DFT results

Ag2Al5CoCu2 (space group Cm) by PET-OMat-S (machine-learned potential) -> bulk modulus K 99 GPa
Ir6TiV (space group P-6m2) by SevenNet-0 (machine-learned potential) -> heat of formation -0.60 eV per atom
Nb2RuSi2 (space group C2/m) by r2SCAN -> niobium 4d occupation number per atom 4.3, occupied Nb 4d band centre relative to EF -2.53 eV, ruthenium 4d occupation number per atom 7.5, occupied Ru 4d band centre relative to EF -3.08 eV, silicon 3p occupation number per atom 2.8, occupied Si 3p band centre relative to EF -4.08 eV
Al2CeO6Y (space group Imm2) by r²SCAN+U shifted to the HSE06 gap -> photon energy hν at the 1 per micron onset of direct absorption 4.35 eV, calculated offset of the absorption onset above the band gap 0.85 eV, photon energy hν at the 10 per micron onset of direct absorption 7.10 eV, 589 nm absorption coefficient due to k-conserving transitions 0.00 per μm, limiting efficiency of a 0.5-micrometre-thick solar cell based on the direct absorption spectrum 0.4 %
Li2O3U (space group Cmmm) by HSE06 -> calculated Eg 2.52 eV
BeHg3Te4 (space group I-42m) by r²SCAN + spin-orbit coupling (remark: The undoped crystal's own electrons and holes change the coefficient by 10 μV/K or more up to 10¹⁹ per cm³ at 600 K and up to 10¹⁹ at 900 K, and the second set's often at heavier doping and lower temperature too. Those values, of which some even have their sign reversed, hang on the gap, and on giving electrons and holes the same relaxation time. r2SCAN usually makes a gap too narrow. HSE06 gives these bands a gap of 0.60 eV) -> intrinsic a-axis conductivity normalised by the relaxation time τ at 300 K 0.010 ×10¹⁸ per Ω m s, intrinsic a-axis conductivity normalised by the relaxation time τ at 600 K 0.24 ×10¹⁸ per Ω m s, intrinsic a-axis conductivity normalised by the relaxation time τ at 900 K 0.81 ×10¹⁸ per Ω m s, ratio of c-axis electrical conductivity to relaxation time at 300 K without doping 0.0076 ×10¹⁸ per Ω m s, ratio of c-axis electrical conductivity to relaxation time at 600 K without doping 0.19 ×10¹⁸ per Ω m s, ratio of c-axis electrical conductivity to relaxation time at 900 K without doping 0.65 ×10¹⁸ per Ω m s
AsMo (space group P6_3/mmc) by HSE12s+SOC -> calculated Eg 0.00 eV
V10Mo (space group C2/m), (100) surface, 10.6 Å film by LDA (remark: doubtful: it includes the strain energy of another functional's geometry) -> surface energy σ 3.09 J m-2
In2IrSr2 (space group C2/m) by r2SCAN -> nearest-neighbour bond length d(Ir–In) 2.70 Å, nearest-neighbour bond length d(Sr–Ir) 3.24 Å
ordered Hf2NiSb0.5P0.5 (space group Pm) by r2SCAN -> imaginary part of the interband dielectric function at 0.5 eV 54, imaginary part of the interband dielectric function at 0.75 eV 47, imaginary part of the interband dielectric function at 1 eV 33, imaginary part of the interband dielectric function at 1.25 eV 24, imaginary part of the interband dielectric function at 1.5 eV 17, imaginary part of the interband dielectric function at 2 eV 14
NSr2 (space group P-3m1) by r²SCAN+rVV10 -> resistivity × MFP, worst axis 251 ×10⁻¹⁶ Ω m²
AuSi3SrY (space group Fmmm) by r2SCAN -> imaginary part of the interband dielectric function at 3 eV 13, imaginary part of the interband dielectric function at 5 eV 7.9
K2TlCeBr6 (space group P21/c) by r²SCAN+U -> potassium 3p occupation number per atom 6.0, occupied K 3p band center relative to the valence band maximum -13.27 eV, thallium 6s occupation number per atom 2.0, occupied Tl 6s band center relative to the valence band maximum -4.13 eV, thallium 6p occupation number per atom 0.8, cerium 5d occupation number per atom 1.6
TiW2 (space group I4/mmm) by r2SCAN -> partial DOS of Ti 3d states at EF per eV and Ti atom 0.84, partial DOS of W 5d states at EF per eV and W atom 0.81
PbLa3I3 (space group I4132), (211) surface, ending in I (out of PbLa3I3) over half a plane of La4I4, PbLa3I2 (out of PbLa3I3) and Pb2La2I2 by r²SCAN+rVV10 -> work function 2.79 eV
BaCrCuS3 (space group P2_1/m) by HSE06 -> calculated Eg 1.44 eV